First-principles data

Task: estimate the r2SCAN+rVV10 result for the thallium tantalum fluoride TlTaF8 (C2/c, monoclinic).
Answer: cell volume 1172 Å³ and number of atoms in the cell 80

Q: What does MACE-MPA-0 (machine-learned potential) give for GeO6SiSr2 (P2_1, monoclinic)?
A: The volume of the unit cell is 308.4 Å³ and the number of formula units Z is 2.

Task: estimate the PBEsol result for Yb4As2O (I4/mmm).
Answer: volume of the conventional unit cell 293.9 Å³ and number of atoms in the cell 14

Q: What does PBE give for La4Ce3O10Te2 (I4/mmm)?
A: The unit-cell volume (38 atoms) is 688.6 Å³.

Task: estimate the HSE06 result for the aluminum sulfide Al2S3 (I4_1md, tetragonal).
Answer: volume of the unit cell (Z = 4) 480.8 Å³

Q: What does SCAN give for B2 AgMg (Pm-3m, cubic)?
A: The cell volume V (Z = 1) is 35.03 Å³.

Q: What does r²SCAN give for BO5ScTi (Cc, monoclinic)?
A: The volume of the conventional unit cell is 325.1 Å³, the number of atoms in the cell is 32 and the volume per atom is 10.16 Å³.

Q: What does PBEsol give for the Zr-Mn-Cu compound Zr2MnCu (Immm, orthorhombic)?
A: The volume of the unit cell is 515.1 Å³ and the number of atoms in the cell is 32.

Q: What does LDA give for K4SeSO6 (P3m1)?
A: The volume of the unit cell is 203.6 Å³, the number of atoms in the cell is 12 and the volume per atom is 16.97 Å³.

Q: What does MACE-MPA-0 (machine-learned potential) give for the Hf-Zr-Cu compound Hf4ZrCu (P4/mmm, tetragonal)?
A: The cell volume V is 124.5 Å³, the number of formula units Z is 1 and the volume per atom is 20.75 Å³.

Q: What does r2SCAN+U give for FrNp3O9 (P-1)?
A: The unit cell volume (Z = 1) is 232.2 Å³ and the volume per atom is 17.86 Å³.

Q: What does optB88-vdW give for the La-Pt-Au-Zn compound La2PtAuZn4 (Amm2, orthorhombic)?
A: The unit-cell volume is 322.3 Å³ and the number of atoms in the cell is 16.